{"formula": "La5Ag5Zn2", "sg": "C2/m", "xc": "r2SCAN meta-GGA", "zinc electric field gradient (V_zz) [×10²¹ V/m²]": 6.08, "Zn-site field-gradient asymmetry parameter": 0.04, "modulus of the zinc nuclear quadrupole coupling e²Qq/h [MHz]": 17.9, "highest nuclear quadrupole resonance frequency of zinc [MHz]": 5.38}